DFT results

With Boltzmann equation in r2SCAN+rVV10, we obtain for ordered In0.25Ga0.75Se (space group Pnma) (temperature: 300) a mean lattice thermal conductivity at 300 K by the Boltzmann equation in r2SCAN of 5.13 W/(m K), a lattice thermal conductivity in r2SCAN with dispersion forces at 300 K in the worst direction of 2.56 W/(m K), a ratio of the lattice thermal conductivity in r2SCAN with dispersion forces at 300 K in the best direction to that in the worst of 4, a mean width of the phonons, as a share of their frequency, in r2SCAN with dispersion forces at 300 K of 0.8 % and a share of the lattice thermal conductivity that is tunnelling between modes at 300 K by the Boltzmann equation in r2SCAN of 2.00 %. With Boltzmann equation in r2SCAN, we obtain for Hf2La2O5S2 (space group I4/mmm) (temperature: 300) a mean lattice thermal conductivity at 300 K by the Boltzmann equation in r2SCAN of 9.52 W/(m K), a lattice thermal conductivity in r2SCAN at 300 K in the worst direction of 4.70 W/(m K), a ratio of the best direction's lattice thermal conductivity to the worst's at 300 K by the Boltzmann equation in r2SCAN of 2.52, a mean width of the phonons, as a share of their frequency, at 300 K by the Boltzmann equation in r2SCAN of 1.60 % and a share of the lattice thermal conductivity that is tunnelling between modes at 300 K by the Boltzmann equation in r2SCAN of 3.00 %. With Boltzmann equation in r2SCAN+rVV10, we obtain for aluminum sulfide (AlS) (space group R-3m) (temperature: 300) a mean lattice thermal conductivity at 300 K by the Boltzmann equation in r2SCAN of 30.23 W/(m K), a lattice thermal conductivity in r2SCAN with dispersion forces at 300 K in the worst direction of 2.99 W/(m K), a ratio of the best direction's lattice thermal conductivity to the worst's at 300 K by the Boltzmann equation in r2SCAN of 14.67, a mean width of the phonons, as a share of their frequency, in r2SCAN with dispersion forces at 300 K of 0.6 % and a share of the lattice thermal conductivity that is tunnelling between modes at 300 K by the Boltzmann equation in r2SCAN of 0.14 %. With Boltzmann equation in r2SCAN, we obtain for Ag2ZnSiTe4 (space group I-4) (temperature: 300) a mean lattice thermal conductivity at 300 K by the Boltzmann equation in r2SCAN of 1.22 W/(m K), a lattice thermal conductivity in its worst direction at 300 K by the Boltzmann equation in r2SCAN of 1.22 W/(m K), a ratio of the best direction's lattice thermal conductivity to the worst's at 300 K by the Boltzmann equation in r2SCAN of 1.00, a mean width of the phonons, as a share of their frequency, at 300 K by the Boltzmann equation in r2SCAN of 3.81 % and a share of the lattice thermal conductivity that is tunnelling between modes at 300 K by the Boltzmann equation in r2SCAN of 7.13 %. Calculations on Bi2S2Te (space group Pnma) (temperature: 300) with Boltzmann equation in r2SCAN+rVV10 yield a mean lattice thermal conductivity at 300 K by the Boltzmann equation in r2SCAN of 1.06 W/(m K) and a mean width of the phonons, as a share of their frequency, in r2SCAN with dispersion forces at 300 K of 4.0 %. Calculations on palladium platinum selenide (Pd3Pt5Se8) (space group P2/m) (temperature: 300, grain: 50) with Boltzmann equation in r2SCAN (remark: without scattering by electrons) yield a mean lattice thermal conductivity at 300 K by the Boltzmann equation in r2SCAN of 12.62 W/(m K), a lattice thermal conductivity in its worst direction at 300 K by the Boltzmann equation in r2SCAN of 12.28 W/(m K), a ratio of the best direction's lattice thermal conductivity to the worst's at 300 K by the Boltzmann equation in r2SCAN of 1.07 and a mean lattice thermal conductivity in r2SCAN at 300 K in grains of 50 nm of 3.9 W/(m K). With Boltzmann equation in r2SCAN, we obtain for Ge3P4 (space group I-42m) (temperature: 300) a mean lattice thermal conductivity at 300 K by the Boltzmann equation in r2SCAN of 21.21 W/(m K), a lattice thermal conductivity in its worst direction at 300 K by the Boltzmann equation in r2SCAN of 20.81 W/(m K), a ratio of the best direction's lattice thermal conductivity to the worst's at 300 K by the Boltzmann equation in r2SCAN of 1.06, a mean width of the phonons, as a share of their frequency, at 300 K by the Boltzmann equation in r2SCAN of 0.33 % and a share of the lattice thermal conductivity that is tunnelling between modes at 300 K by the Boltzmann equation in r2SCAN of 0.35 %.